First-principles data

monoclinic Sr$_3$CoC$_3$PN$_2$ (space group Pm) by r2SCAN meta-GGA -> cell volume (Z = 2) 384.4 Å³
hexagonal Sc$_2$InS (space group P6$_3$/mmc) by r2SCAN meta-GGA -> cell volume 167.5 Å³, number of formula units Z 2
rhombohedral Ca$_7$Mg$_5$Te$_4$O$_{24}$ (space group R3) by r2SCAN meta-GGA -> cell volume (hexagonal axes, Z = 3) 1394 Å³
tetragonal Sc$_3$Co$_2$In (space group P4/mmm) by r2SCAN meta-GGA -> cell volume (Z = 1) 107.6 Å³, volume per atom 17.94 Å³
monoclinic BaO$_2$ (space group P2$_1$/c) by r2SCAN meta-GGA -> cell volume (Z = 8) 423.4 Å³
Ge2SiC (space group Pmn21) by PET-MAD-S 1.6 (machine-learned potential) (remark: doubtful: it relaxed to a cell whose proportions differ from the given one's by over 8%) -> cell volume (8 atoms) 122.2 Å³
cubic Xe (space group Im$\bar{3}$m) by SevenNet-l3i5+D3(BJ) (machine-learned potential) -> cell volume (2 atoms) 129.0 Å³
Sc2CCl2 (space group R-3m) by SevenNet-l3i5+D3(BJ) (machine-learned potential) -> cell volume (hexagonal axes, 15 atoms) 268.7 Å³, volume per atom 17.91 Å³
BaCaCd2Ag2 (space group P-3m1) by mBEEF -> cell volume 173.0 Å³, number of atoms in the cell 6
orthorhombic AgNi$_2$Cu$_2$ (space group Fmm2) by DFT (PBEsol) -> cell volume 240.5 Å³, number of atoms in the cell 20
CaNiSi (space group P21/c) by r2SCAN meta-GGA -> cell volume 222.5 Å³, number of atoms in the cell 12
YZrCd2 (space group P4/mmm) by DFT (PBEsol) -> cell volume (4 atoms) 91.32 Å³
RbClF6 (space group R-3) by PET-MAD-S 1.6 (machine-learned potential) -> cell volume (hexagonal axes) 362.5 Å³, number of formula units Z 3
tetragonal RbMgAgTe$_2$ (space group I$\bar{4}$m2) by r2SCAN meta-GGA -> cell volume (Z = 2) 322.7 Å³, volume per atom 32.27 Å³
triclinic Cs$_2$SiTe$_4$ (space group P$\bar{1}$) by DFT (PBEsol) -> cell volume 590.1 Å³, number of atoms in the cell 14, volume per atom 42.15 Å³
CoSbO4 (space group C2/c) by DFT (PBEsol) -> cell volume (24 atoms) 285.4 Å³, volume per atom 11.89 Å³